First-principles data

| formula | symmetry | theory | result |
|---|---|---|---|
| Cs3NaGe4 | Cmcm | r2SCAN shifted to the HSE06 gap | calculated absorption onset relative to the band gap 0.29 eV; direct absorption onset at α = 10 μm⁻¹ 2.19 eV; direct absorption coefficient at 589 nm 3.0 per μm; maximum theoretical PV efficiency for a 0.5-micrometer-thick absorber (direct absorption only) 20.7 % |
| Rb2K2ZnBi2 | R-3m | r2SCAN+rVV10 shifted to the HSE06 gap | calculated absorption onset relative to the band gap 0.60 eV; direct absorption onset at α = 10 μm⁻¹ 2.25 eV; direct absorption coefficient at 589 nm 7.2 per μm; maximum theoretical PV efficiency for a 0.5-micrometer-thick absorber (direct absorption only) 18.1 % |
| ThPaV2O8 | I-4 | r2SCAN+U shifted to the HSE06 gap | calculated absorption onset relative to the band gap 0.17 eV; direct absorption onset at α = 10 μm⁻¹ 2.80 eV; direct absorption coefficient at 589 nm 0.00 per μm; maximum theoretical PV efficiency for a 0.5-micrometer-thick absorber (direct absorption only) 14.6 % |
| BaMg2Bi2 | P-3m1 | r2SCAN shifted to the HSE06 gap + spin-orbit coupling | calculated absorption onset relative to the band gap 0.29 eV; direct absorption onset at α = 10 μm⁻¹ 1.55 eV; direct absorption coefficient at 589 nm 24 per μm; maximum theoretical PV efficiency for a 0.5-micrometer-thick absorber (direct absorption only) 13.5 % |
| SrNiPuO6 | C2/c | r2SCAN+U shifted to the HSE06 gap | calculated absorption onset relative to the band gap 0.01 eV; direct absorption onset at α = 10 μm⁻¹ 3.07 eV; direct absorption coefficient at 589 nm 0.00 per μm; maximum theoretical PV efficiency for a 0.5-micrometer-thick absorber (direct absorption only) 14.0 % |
| Cs3NaZn2Sn2 | Pm | r2SCAN shifted to the HSE06 gap | calculated absorption onset relative to the band gap 0.19 eV; direct absorption onset at α = 10 μm⁻¹ 1.57 eV; direct absorption coefficient at 589 nm 43 per μm; maximum theoretical PV efficiency for a 0.5-micrometer-thick absorber (direct absorption only) 15.9 % |
| La2PdO4 | Cmce | r2SCAN shifted to the HSE06 gap | calculated absorption onset relative to the band gap 0.65 eV; direct absorption onset at α = 10 μm⁻¹ 2.05 eV; maximum theoretical PV efficiency for a 0.5-micrometer-thick absorber (direct absorption only) 15.2 % |
| Li4SnIrO6 | C2 | r2SCAN shifted to the HSE06 gap | calculated absorption onset relative to the band gap 0.01 eV; direct absorption onset at α = 10 μm⁻¹ 1.77 eV; maximum theoretical PV efficiency for a 0.5-micrometer-thick absorber (direct absorption only) 21.8 % |
| Ag2P2O7 | C2/m | r2SCAN shifted to the HSE06 gap | calculated absorption onset relative to the band gap 0.07 eV; direct absorption onset at α = 10 μm⁻¹ 2.21 eV; direct absorption coefficient at 589 nm 0.00 per μm; maximum theoretical PV efficiency for a 0.5-micrometer-thick absorber (direct absorption only) 19.0 % |
| CuAuGa2O4 | P-6m2 | r2SCAN shifted to the HSE06 gap | calculated absorption onset relative to the band gap 1.95 eV; direct absorption onset at α = 10 μm⁻¹ 3.50 eV; direct absorption coefficient at 589 nm 0.00 per μm; maximum theoretical PV efficiency for a 0.5-micrometer-thick absorber (direct absorption only) 0.7 % |
| Li3FeV(PO4)2(OH)2 | P1 | r2SCAN+U shifted to the HSE06 gap | calculated absorption onset relative to the band gap 1.24 eV; direct absorption onset at α = 10 μm⁻¹ 3.47 eV; direct absorption coefficient at 589 nm 0.00 per μm; maximum theoretical PV efficiency for a 0.5-micrometer-thick absorber (direct absorption only) 2.6 % |
| BaSrAg2S2F2 | P4mm | r2SCAN shifted to the HSE06 gap | calculated absorption onset relative to the band gap 0.03 eV; direct absorption onset at α = 10 μm⁻¹ 3.86 eV; direct absorption coefficient at 589 nm 0.00 per μm; maximum theoretical PV efficiency for a 0.5-micrometer-thick absorber (direct absorption only) 13.5 % |
| Sr2AlSbTe5 | Cmc21 | r2SCAN+rVV10 shifted to the HSE06 gap | calculated absorption onset relative to the band gap 0.44 eV; direct absorption onset at α = 10 μm⁻¹ 2.14 eV; direct absorption coefficient at 589 nm 7.1 per μm; maximum theoretical PV efficiency for a 0.5-micrometer-thick absorber (direct absorption only) 18.1 % |
| CoMnO4 | P2/m | r2SCAN+U+rVV10 shifted to the HSE06 gap | calculated absorption onset relative to the band gap 0.29 eV; direct absorption onset at α = 10 μm⁻¹ 3.09 eV; direct absorption coefficient at 589 nm 0.00 per μm; maximum theoretical PV efficiency for a 0.5-micrometer-thick absorber (direct absorption only) 7.8 % |
| BiCrAsO6 | C2 | r2SCAN+U shifted to the HSE06 gap | calculated absorption onset relative to the band gap 0.22 eV; direct absorption onset at α = 10 μm⁻¹ 2.15 eV; direct absorption coefficient at 589 nm 3.2 per μm; maximum theoretical PV efficiency for a 0.5-micrometer-thick absorber (direct absorption only) 21.1 % |
| CsCeAgS3 | Cmcm | r2SCAN+rVV10 shifted to the HSE06 gap | calculated absorption onset relative to the band gap 0.23 eV; direct absorption onset at α = 10 μm⁻¹ 2.28 eV; direct absorption coefficient at 589 nm 1.6 per μm; maximum theoretical PV efficiency for a 0.5-micrometer-thick absorber (direct absorption only) 18.4 % |